Computed values

formula  symmetry  system  method  result
monoclinic NaGeTaO5  C2/c  -  r2SCAN shifted to the HSE06 gap  direct absorption edge (α = 1 μm⁻¹) 5.49 eV; calculated absorption onset relative to the band gap 0.33 eV; direct absorption edge (α = 10 μm⁻¹) 5.90 eV; direct-transition absorption coefficient α(589 nm) 0.00 per μm; ideal solar cell efficiency η (thickness L = 0.5 μm, direct absorption) 0.0 %
Sr2NiWO6  I4/m  +1% uniaxial strain along [001]  HSEsol  total magnetic moment per atom 0.20 μB per atom